CuNi3O4 in #65 by r²SCAN+U shifted to the HSE06 gap → calculated optical absorption onset relative to E_g 0.58 eV, threshold energy for direct absorption of 10 per micrometer 3.12 eV, direct optical absorption coefficient α at λ = 589 nm 0.00 per μm, ideal solar conversion efficiency of a 0.5 micron thick PV cell without phonon-assisted absorption 3.1 %
Li3Sc2PuS6 in #12 by r²SCAN → m* of holes at 4° from the a-axis 31 m_e
CsMnSn2Cl8 in #2 by r²SCAN+U+rVV10 → magnitude of the Mn spin magnetic moment with spin-orbit coupling 3.75 μB, net spin moment with SOC 4.00 μB per formula unit
Mg7Sn in #139 by r²SCAN → real permittivity ε′ at 633 nm -29, optical dielectric constant (imaginary part, 633 nm) 18
A-type La2O3, vacancy-vacancy pair (V_O–V_O) by HSE06 (remark: another spin is within 0.1 eV) → total magnetization for charge state q = +2 2 μB
Sc7C5 in C2/m, (001) surface, ending in Sc over C by r²SCAN → mean specific surface energy 1.23 J m⁻², directionally averaged mean tensile surface stress f -0.2 N/m
Y2Au3Al4Ge in P-4m2 by r²SCAN → N_4d(E_F) of Y in states/(eV·Y atom) 0.64, N_5d(E_F) of Au in states/(eV·Au atom) 0.072, N_3p(E_F) of Al in states/(eV·Al atom) 0.25, N_4s(E_F) of Ge in states/(eV·Ge atom) 0.083, N_4p(E_F) of Ge in states/(eV·Ge atom) 0.20
ordered NiRh2Ga0.5Al0.5 in #123 by r²SCAN → N_3d(E_F) of Ni in states/(eV·Ni atom) 1.72, N_4d(E_F) of Rh in states/(eV·Rh atom) 0.71, N_4s(E_F) of Ga in states/(eV·Ga atom) 0.020, N_4p(E_F) of Ga in states/(eV·Ga atom) 0.13, N_3p(E_F) of Al in states/(eV·Al atom) 0.12
Cs2Rb2ZnP2 in #166 by r²SCAN+rVV10 → EFG tensor eigenvalue V_zz for P 1.64 ×10²¹ V/m², quadrupole asymmetry parameter for phosphorus 0.00
Cu6ScO8 in #225 by r²SCAN → real permittivity ε′ at 633 nm 3.2, optical dielectric constant (imaginary part, 633 nm) 3.4
Na3SbO4 in #13 by r²SCAN → average on-site force constant of Na 72 N/m, average on-site force constant of Sb 560 N/m, average on-site force constant of O 193 N/m
Na2Mn2OSe2 in #139 by r²SCAN shifted to the HSE06 gap → index of refraction at 589 nm for light polarized perpendicular to the c-axis 2.41, refractive index along the c axis at 589 nm 2.37
Ba2SrCaTe4 in P2/m, electrons by r²SCAN+SOC → thermopower S with 1e+18 carriers/cm³ at 300 K -483 μV K⁻¹, thermopower S with 1e+19 carriers/cm³ at 300 K -289 μV K⁻¹, thermopower S with 1e+20 carriers/cm³ at 300 K -120 μV K⁻¹, thermopower S with 1e+21 carriers/cm³ at 300 K -31 μV K⁻¹
SrPb2PuO6 in #12 by r²SCAN+U → n(Pu 5f) per atom summed over filled states 4.7, mean energy of the filled plutonium 5f states measured from the valence band edge -1.87 eV, n(O 2p) per atom summed over filled states 4.7, mean energy of the filled oxygen 2p states measured from the valence band edge -2.29 eV
Cs2AgVS4 in #70, (010) slab, 17.4 Å thick layer by HSE06 → surface energy γ 0.20 J m⁻²
Mg2SnS4 in #65 by HSE06 → calculated E_g 2.18 eV [experiment: Mg2SnS4 (orthorhombic, Pnma): band gap 2.05 eV (approximate)]
CaAg2O4 in #88 by r²SCAN+D3(BJ) → E_f -1.14 eV/atom
Ti2TcOs in #225, (311) slab by r²SCAN+rVV10 → vacuum work function 3.89 eV
TlCoBiCl6 in P312, (11-20) surface, 6.7 Å film by HISS → surface EA 3.38 eV
Ca2CuAl2 in #71 by r²SCAN → elastic stiffness C44 24.8 GPa, elastic stiffness C55 19.0 GPa, elastic stiffness C66 58.8 GPa
Ba3Mn2S7 in #139 by r²SCAN → vibrational contribution to the free energy at 50 K 27 meV/atom, vibrational contribution to the free energy at 100 K 22 meV/atom, vibrational contribution to the free energy at 200 K 0.0 meV/atom, vibrational contribution to the free energy at 298 K -33 meV/atom, vibrational contribution to the free energy at 600 K -178 meV/atom, vibrational contribution to the free energy at 1000 K -430 meV/atom
Ag2FeSiS4 in Pc by r²SCAN and HSE06 → low-frequency dielectric constant 8.2
La2ZrN3 in Immm by r²SCAN → elastic shear modulus 84 GPa, Young's modulus E 211 GPa
La2Rh2Al3 in #12 by r²SCAN → closest Rh–Al contact distance 2.57 Å, closest La–Rh contact distance 2.90 Å
MgNi2Bi4 in #63, (011) slab, outermost layer MgBi (out of MgBi2), subsurface Bi (out of MgBi2) and Ni by r²SCAN+rVV10 → surface energy γ 0.61 J m⁻²
BaAl2Te4 in I422 by HSE06 → calculated E_g (direct) 2.46 eV, calculated band-gap energy (incl. SOC) 2.00 eV, calculated lowest direct energy gap with spin–orbit effects 2.44 eV
SmRhGe in #62 by r²SCAN → T_c (μ* = 0.10, no 4f moments) 2.0 K, T_c (μ* = 0.16, no 4f moments) 0.73 K
Fr8Br4Cl3 in #12 by r²SCAN+rVV10 → average volume per atom 50.8 A^3/atom
CsK2Sr2Cl7 in #12 by HSE06 → calculated E_g 5.98 eV
AgIrCu2Al2 in #42 by PBEsol → E_f -0.02 eV/atom
ZnInMoF6 in #149 by r²SCAN+U (remark: without LO-TO splitting) → top zone-centre optical mode 490 cm⁻¹
MgIr2Cu in C2/m by r²SCAN → hyperbolic bandwidth 0.00 eV, mean imaginary part of the interband dielectric function from 800 to 2500 nm 33